Computed values

tetragonal LaCu2SnGe (space group No. 107)
functional: HISS
conventional cell volume: 199.1 Å³
number of atoms in the cell: 10